Q: What does DFT-PBEsol give for Mo3Nb3Pt2 in R32 (remark: without LO-TO splitting)?
A: The highest optical phonon frequency at Γ is 280 cm⁻¹.